Q: What does SevenNet-0 (machine-learned potential) give for ordered W₀.₅Mo₀.₅N [Pmm2, #25]?
A: The unit cell volume (4 atoms) is 41.65 Å³ and the volume per atom is 10.41 Å³.

Q: What does MACE-MPA-0 (machine-learned potential) give for O2 Ti1 [Pnma, #62]?
A: The unit cell volume is 207.3 Å³, the number of atoms in the cell is 12 and the volume per atom is 17.28 Å³.

Q: What does GGA-PBEsol give for Mo1 Pd3 [R3̄m, #166]?
A: The unit cell volume (hexagonal axes) is 176.0 Å³ and the number of atoms in the cell is 12.

Q: What does GGA-PBE give for BaPbTiSnO6 [Imm2]?
A: The unit cell volume is 302.7 Å³ and the number of atoms in the cell is 20.

Q: What does PET-OMat-S (machine-learned potential) give for As2 Ga1 In3 P2 [Cmm2, #35]?
A: The unit cell volume is 424.1 Å³ and the number of formula units Z is 2.

Task: estimate the MACE-MPA-0 (machine-learned potential) result for Y4HfZrN6 [C2/m].
Answer: unit cell volume (24 atoms) 328.4 Å³ and volume per atom 13.68 Å³

Task: estimate the GGA-PBEsol result for Ca1 Fe1 P1 Ru1 Si1 [Imm2, #44].
Answer: unit cell volume (Z = 2) 152.0 Å³

Task: estimate the SevenNet-l3i5 (machine-learned potential) result for rhombohedral perovskite LaAlO₃.
Answer: unit cell volume (hexagonal axes, Z = 6) 334.4 Å³

Q: What does r²SCAN give for Mg1 Ni11 [C2/m, #12]?
A: The unit cell volume (Z = 2) is 261.4 Å³.

Q: What does HSE give for Cs1 F1 I2 [P4/mmm, #123]?
A: The unit cell volume (4 atoms) is 159.5 Å³.

Q: What does GGA-PBEsol give for Ag1 Cd1 Cu1 Si1 Te4 [I4̄, #82]?
A: The unit cell volume (16 atoms) is 463.3 Å³ and the volume per atom is 28.96 Å³.

Q: What does r2SCAN+rVV10 give for Ag2ZnGeS4 [Pmn21]?
A: The unit cell volume (16 atoms) is 338.1 Å³.

Task: estimate the r²SCAN result for Al4 Pd1 [Ccce, #68].
Answer: unit cell volume (Z = 4) 346.8 Å³ and volume per atom 17.34 Å³

Q: What does r2SCAN+rVV10 give for Ag1 Se2 Y1 [R3̄m, #166]?
A: The unit cell volume (hexagonal axes) is 284.9 Å³ and the number of formula units Z is 3.

Task: estimate the GGA-PBE result for Hf2ZrMoO8 [P2].
Answer: unit cell volume (12 atoms) 168.0 Å³ and volume per atom 14.00 Å³

Q: What does r²SCAN give for EuI₂·2H₂O [C2/c, #15]?
A: The unit cell volume (36 atoms) is 640.8 Å³ and the volume per atom is 17.80 Å³.